Calculated properties

Formula, Space group, Theory, Computed smallest valence-to-conduction band separation at the same k-point [eV]
K3FeO3, "C2/m, monoclinic", HSE06, 3.67